Computed values

1. tetragonal TaRu(101) on an orthorhombic BaSi2O5(100) substrate: r2SCAN+rVV10 (remark: this method failed a lab check: work of separation) work per unit area to separate the interface into two free surfaces 1.07 J/m2
2. CuF5Mg (space group C2/c, no. 15), neutral vacant copper site, Cu-rich: r²SCAN defect formation energy without geometry optimisation 10.00 eV, change in total magnetization 1 μB
3. Co3Fe2Ni4 (space group C2/m, no. 12), (100) face, 10.0 Å film: HISS theoretical band-gap energy 0.0 eV
4. LaAuO2 (space group Pnnm), +0.5% biaxial strain in the (010) plane: mBJ (remark: doubtful) reciprocal of the direction-averaged inverse hole effective mass 1.293 m_e
5. AgAlCl6FrK (space group F-43m, no. 216): RS-DDH E_onset (α = 10 μm⁻¹) 7.349 eV, reflectance at 589 nm 6.947 %, refractive index at 589 nm 1.716, k (589 nm) 0.000, refractive index at 193 nm 1.962, k (193 nm) 0.098
6. Ag3Cs3P2 (space group R-3m, no. 166): r2SCAN+rVV10 shear modulus G 9 GPa, Young modulus 25 GPa
7. N4NiWZr (space group P2/c, no. 13): r²SCAN formation enthalpy -0.7 eV/atom
8. InSiTe3 (space group P-31m, no. 162), two-dimensional structure, 1 layer: HSE06+D3 cleavage energy 0.2 J/m2
9. TaVFe4 (space group F-43m): r²SCAN DOS(E_F) 0.89 per eV per atom
10. La2Pd2Sn (space group P4/mbm, no. 127): r²SCAN bandwidth of hyperbolic dispersion 0.00 eV, interband ε_2 averaged over 800–2500 nm 33
11. AsCl2Br (space group P1), at 2 GPa: HSE06+BSE binding energy E_b of the lowest-energy direct exciton 0.560 eV, energy of the first bright exciton 2.553 eV
12. Cl5CsCuSc (space group C2/c, no. 15): r2SCAN+rVV10 formation energy relative to the convex hull 69 meV/atom, cohesion energy 3.95 eV/atom, ρ_calc 3.18 g/cm3
13. BiCs2Sb2 (space group Fmmm, no. 69): r2SCAN+rVV10 formation energy relative to the convex hull 30 meV/atom, cohesion energy 2.41 eV/atom, ρ_calc 5.02 g/cm3, ΔE_f with SOC -0.481 eV/atom
14. IGTO glass (Sn:In:Ga = 71:20:9): r2SCAN+rVV10 (remark: a learned potential made the glass; this method failed its lab check; its conductivities tend to be low) diffuson thermal conductivity (Allen-Feldman) at 300 K 0.821 W/(m K), thermal diffusivity (300 K) 0.331 mm²/s
15. CHf4N3 (space group Pm-3m, no. 221): r²SCAN electron-phonon coupling strength 0.65, Σλ_ν/λ for the three lowest phonon branches (ν = 1–3) 24 %, T_c 5.5 K, T_c^aniso 6.0 K, critical temperature T_c estimated with McMillan's equation 6.5 K, Allen-Dynes superconducting critical temperature 6.8 K
16. CuHfRu2 (space group P4/mmm, no. 123): mBEEF volume 14 Å^3/atom